DFT results

According to r2SCAN+rVV10, BaSrCuGa (No. 160) has a real permittivity ε′ at 633 nm of -8.8 and an imaginary relative permittivity (2nk) at 633 nm of 9.1.
At the r2SCAN level, a small electron polaron in BiAl2S4 (No. 126) shows a self-trapping energy of 0.44 eV, a level depth from the CBM (E_CBM − E) of 1.31 eV and an energy cost of the lattice distortion of 0.87 eV.
According to PBEsol, a neutral In vacancy (site 2 of 2) in Y3Sc3In2N8 (No. 6) (calculated in a cell of 32 atoms) (remark: doubtful: the moment doesn't fit the electron count, so bands are partly filled on this k-mesh) has a net spin magnetisation per cell of 1.169 μB and a largest on-site spin moment of 0.201 μB.
At the r2SCAN+rVV10, from the Fermi surface level, LiTa2Se4 (No. 164) shows an average plasma frequency ω_p of 2.51 eV.